Hf6N5 in P63/mcm by r²SCAN → volume of the unit cell 282.3 Å³, number of formula units Z 2
Ag3Pt in Pm-3m by SCAN → volume of the unit cell 65.72 Å³, number of atoms in the cell 4, volume per atom 16.43 Å³
CuLaP2 in I4/mmm by r²SCAN → cell volume V 303.0 Å³, number of atoms in the cell 16, volume per atom 18.94 Å³
Mo3Al2 in P4/mbm by SOGGA11 → cell volume 153.0 Å³, number of atoms in the cell 10
Zr4SiCN4 in P3m1 by r²SCAN → cell volume 118.6 Å³, number of formula units Z 1
Ga6Pd in Cmcm by r²SCAN → volume of the unit cell 491.4 Å³, number of atoms in the cell 28
In3SnGe2Sb3 in R3 by PBEsol+D3(BJ) → cell volume V (hexagonal axes) 668.0 Å³, number of formula units Z 3
AlYSc2N4 in P3m1 by r²SCAN → volume of the conventional unit cell (Z = 1) 111.4 Å³, volume per atom 13.93 Å³
MoCs2O2F4 in Imm2 by r²SCAN → volume of the conventional unit cell (18 atoms) 382.5 Å³, volume per atom 21.25 Å³
SnZn4SiO8 in C2/m by SevenNet-0 (machine-learned potential) → unit cell volume 312.5 Å³, number of formula units Z 2, volume per atom 11.16 Å³
Cu2BaO2 in I41/amd by GGA-PBEsol → cell volume (20 atoms) 321.4 Å³
ordered Pd5AuSb0.5As0.5 in I4/mmm by GGA-PBEsol → volume of the unit cell (28 atoms) 451.5 Å³
Sn15MoGe16Si31As in P1 by r²SCAN → unit-cell volume (Z = 1) 1538 Å³, volume per atom 24.03 Å³
MgScW3N6 in P-31m by r²SCAN → cell volume V 235.2 Å³, number of formula units Z 2
AuKF2 in R-3m by r²SCAN → unit cell volume (hexagonal axes) 262.2 Å³, number of formula units Z 3
Li3VO4 in I-42m by r²SCAN → volume of the unit cell (Z = 2) 167.8 Å³, volume per atom 10.49 Å³
C5N4 in R3c by rev-vdW-DF2 → unit cell volume (hexagonal axes) 754.7 Å³, number of formula units Z 6
cubic strontium titanium oxide by PBE+U → unit cell volume (5 atoms) 61.56 Å³, volume per atom 12.31 Å³
CuRbSe in Pnma by r2SCAN+rVV10 → cell volume (Z = 4) 323.3 Å³
TiSi2C3 in Cmc21 by GGA-PBEsol → unit cell volume (24 atoms) 265.3 Å³
TiZr2HfO8 in C222 by GGA-PBEsol → cell volume V 321.5 Å³, number of formula units Z 2
C18H8N4Te2 in C2/m by HSE06+D3(BJ) → unit cell volume 693.2 Å³, number of atoms in the cell 64
Sn2TiS2Se4 in C2/m by HSE06+D3 → unit-cell volume (18 atoms) 439.1 Å³
ilmenite-type ZnSiO3 in R-3 by PET-MAD-S 1.6 (machine-learned potential) → cell volume (hexagonal axes, 30 atoms) 268.4 Å³